compound  space group  functional  remark  result
PtAu  Pm-3m  EAM (force field)  -  unit cell volume (2 atoms) 32.60 Å³; volume per atom 16.30 Å³
C34H30N4O2  P-1  r²SCAN+rVV10  -  cell volume (70 atoms) 643.3 Å³; volume per atom 9.190 Å³
Zn2TeS  P1  PET-OMat-S+D3(BJ) (machine-learned potential)  -  volume of the conventional unit cell 284.2 Å³; number of formula units Z 3
cadmium manganese telluride Cd3Mn2Te5  R-3m  MACE-MPA-0 (machine-learned potential)  not the ground state  unit cell volume (hexagonal axes) 818.5 Å³; number of atoms in the cell 30; volume per atom 27.28 Å³
lutetium bismuth sulfide Lu5BiS4  Immm  DFT (r2SCAN)  -  volume of the unit cell 427.9 Å³; number of formula units Z 2
RbCoO2  Ima2  r²SCAN+U  -  conventional cell volume (Z = 4) 263.7 Å³
PtNiGeSi  P2_1  DFT (LDA)  -  unit cell volume 108.8 Å³; number of atoms in the cell 8
gallium aluminum phosphide GaAlP2  Ima2  MACE-MPA-0 (machine-learned potential)  -  unit-cell volume 666.4 Å³; number of formula units Z 8